{"formula": "CsTmCoS3", "sg": "Cmcm, no. 63", "xc": "r²SCAN+rVV10", "lattice vibrational free energy at 50 K [meV/atom]": 32, "lattice vibrational free energy at 100 K [meV/atom]": 27, "lattice vibrational free energy at 200 K [meV/atom]": 7, "lattice vibrational free energy at 298 K [meV/atom]": -24, "lattice vibrational free energy at 600 K [meV/atom]": -162, "lattice vibrational free energy at 1000 K [meV/atom]": -403}
{"formula": "B2 TiCo", "sg": "Pm-3m, no. 221", "case": "+3% biaxial strain parallel to (110)", "xc": "MEAM (force field)", "lowest optical phonon frequency at Γ (imaginary shown as negative) [cm⁻¹]": 275.8}
{"formula": "P63/mmc TaS2(0001) on F-43m VFeSb(110)", "xc": "r²SCAN+rVV10", "minimum interfacial distance [Å]": 2.16, "interface dipole (ID) [eV]": 1.91}
{"formula": "Cr2Ga", "sg": "I4/mmm, no. 139", "xc": "r2SCAN", "c44 [GPa]": 113.8, "VRH Poisson's ratio": 0.273, "longitudinal wave speed c_L in a polycrystal [km s⁻¹]": 6.747, "aggregate shear-wave velocity V_S [km s⁻¹]": 3.770, "θ_D from elastic constants [K]": 542.0}
{"formula": "TiTa2Au", "sg": "P4mm, no. 99", "xc": "r2SCAN", "calculated bandgap [eV]": 0.00}
{"formula": "Ti2SnO6", "sg": "P-31m, no. 162", "xc": "r²SCAN shifted to the HSE06 gap", "refractive index in the long-wavelength limit": 2.26, "clamped-ion dielectric permittivity ε(∞)": 5.12, "refractive index at 589 nm": 2.35, "long-wavelength Δn": 0.142, "refractive-index anisotropy at 589 nm": 0.155, "Abbe number V_d": 21}
{"formula": "Bi2Sn2O5", "sg": "P2_1, no. 4", "xc": "r²SCAN+rVV10", "crystallographic density D_x [g cm⁻³]": 8.19, "E_compound − E_competing phases [meV/atom]": 76, "atomization energy per atom [eV/atom]": 4.41}
{"formula": "Cu5O(PO4)3", "sg": "P21/m", "xc": "r2SCAN", "average Bader charge of Cu [e]": 1.31, "average Bader charge of P [e]": 3.87, "average Bader charge of O [e]": -1.40}
{"formula": "YScNi2", "sg": "P4/mmm, no. 123", "xc": "r2SCAN", "partial DOS of Y 4d states at E_F per eV and Y atom": 0.59, "partial DOS of Sc 3d states at E_F per eV and Sc atom": 0.59, "partial DOS of Ni 3d states at E_F per eV and Ni atom": 0.44}
{"formula": "MgAu4Zn2Ga", "sg": "R-3m, no. 166", "xc": "r2SCAN", "modulus of rigidity [GPa]": 15.3, "tensile modulus [GPa]": 44.0, "lateral contraction ratio ν": 0.44, "crystallographic density D_x [g cm⁻³]": 12.9, "modulus of hydrostatic compression [GPa]": 114, "universal elastic anisotropy index": 7.4}
{"formula": "monoclinic zirconia", "case": "Ta substitutional on Zr paired with an O interstitial", "xc": "PBE0", "remark": "Ta_Zr–O_i(-2) is lower with its parts further apart", "trap level E_t − E_v (-1/-2) [eV]": 5.32}
{"formula": "Sr2SiSe2S2", "sg": "Ama2, no. 40", "xc": "a thermal average over PBEsol's bands (fitted to HSE06's, with spin-orbit coupling)", "n-type conductivity effective mass from HSE06 bands [m_e]": 0.717, "conductivity effective mass of holes from the HSE06 band structure [m_e]": 1.303}
{"formula": "Sc2In3GaN6", "sg": "C2/m", "xc": "r2SCAN", "crystallographic density D_x [g cm⁻³]": 6.958, "average distance from each atom to its closest neighbor [Å]": 2.226, "cell parameter a [Å]": 10.59, "b-axis length [Å]": 3.223, "lattice parameter c [Å]": 9.077, "cell angle beta (conventional cell) [degrees]": 115.1}
{"formula": "Co5Pt6", "sg": "Immm", "xc": "r2SCAN", "bulk elastic modulus [GPa]": 199}
{"formula": "MgMo2O2(PO4)2", "sg": "P-1, no. 2", "xc": "HSE06", "calculated bandgap [eV]": 1.53}
{"formula": "Cu0.062Zn0.938O", "sg": "P6_3mc, no. 186", "case": "disordered solid solution", "xc": "r2SCAN", "heat of mixing [meV/atom]": 10.5, "regular-solution interaction parameter [eV per shared site]": 0.358, "net spin moment m_s [μB per atom]": 0.03, "crystallographic density D_x [g cm⁻³]": 5.73, "unit-cell volume increase over the Vegard value [%]": 0.1}
{"formula": "K4EuP2S8", "sg": "Ibam, no. 72", "xc": "r²SCAN+rVV10", "modulus of rigidity [GPa]": 15.9, "tensile modulus [GPa]": 39.7, "lateral contraction ratio ν": 0.24, "crystallographic density D_x [g cm⁻³]": 2.74, "modulus of hydrostatic compression [GPa]": 25.6, "universal elastic anisotropy index": 0.36}
{"formula": "AlNb2C2", "sg": "Immm", "case": "on the lattice of ZrNb2C2", "xc": "HSE06", "lowest optical phonon frequency at Γ (imaginary shown as negative) [cm⁻¹]": 96.14}
{"formula": "C17Fe5PdO16", "sg": "P-1, no. 2", "xc": "rVV10", "bulk elastic modulus [GPa]": 12}
{"formula": "Sc4InS2", "sg": "P2_1/m, no. 11", "case": "I substitutional on S, 1 in every 8 substituted", "xc": "r2SCAN", "density of states within about 0.4 eV of the Fermi energy [states/eV per atom]": 0.630}
{"formula": "Fm-3m NdTe(100) on Fm-3m CdO(100)", "xc": "r²SCAN+rVV10", "remark": "this method failed a lab check: work of separation", "work of separation (WoS) [J/m^2]": 1.65}
{"formula": "D022 Pd3In", "xc": "PBEsol", "density of states within about 0.2 eV of the Fermi energy [states/eV per atom]": 0.443, "mean magnitude of the group velocity on the Fermi surface [10⁵ m/s]": 5.910}
{"formula": "Ba3BeON2", "sg": "P4/mmm, no. 123", "xc": "r2SCAN", "calculated minimum direct band gap [eV]": 0.89}
{"formula": "Cd3ZnSe4", "sg": "P-43m, no. 215", "case": "Cd interstitial, in the growth regime where the defect forms most readily", "xc": "r²SCAN+rVV10 with HSE06 band edges", "remark": "further charges may be stable", "formation energy (charge +1, Fermi level at VBM) [eV]": 0.76, "formation energy (charge 0, Fermi level at VBM) [eV]": 2.34}
{"formula": "PdCrF6", "sg": "P-1, no. 2", "xc": "r²SCAN+U", "elastic constant C44 [GPa]": 54.8, "elastic constant C55 [GPa]": 51.5, "elastic constant C66 [GPa]": 34.6, "elastic constant C14 [GPa]": 25.3, "elastic constant C15 [GPa]": -6.0, "elastic constant C16 [GPa]": 4.8}
{"formula": "KSrNb2O6", "sg": "Cmmm, no. 65", "case": "N substitutional on O (site 1 of 2), 1 in every 18 substituted", "xc": "HSE06", "density of states within about 0.4 eV of the Fermi energy [states/eV per atom]": 0.143}
{"formula": "Cs3TlPu2Cl9", "sg": "C2/m, no. 12", "xc": "r²SCAN+rVV10", "Pu-projected spin moment magnitude from a calculation with spin-orbit coupling [μ_B]": 4.88, "total spin mag. moment incl. SO coupling [μB per formula unit]": 10.71}
{"formula": "V2MoCr", "sg": "Fm-3m", "xc": "HSEsol", "calculated bandgap [eV]": 0.00}
{"formula": "K7Al2Sb5", "sg": "P2_1/m, no. 11", "xc": "r²SCAN+rVV10", "volume per atom [Å³/atom]": 33.4}
{"formula": "zirconium disulfide (0001) (P-3m1)/zinc sulfide (0001)A (P6_3mc) stack, lattice match 2", "xc": "r²SCAN+rVV10 with HSE06 band edges", "valence band step from the substrate to the film [eV]": 0.838, "conduction band step from the substrate to the film [eV]": -0.933}
{"formula": "Ba3YbNb2O9", "sg": "P-3m1", "xc": "HSE06", "calculated minimum direct band gap [eV]": 0.53}
{"formula": "amorphous Ge36Se37Te27", "xc": "r²SCAN with HSE06's shift", "remark": "a learned potential made the glass", "refractive index at 1550 nm": 3.193}